DFT results

- AgCuPt (F-43m): PBEsol bulk modulus 147 GPa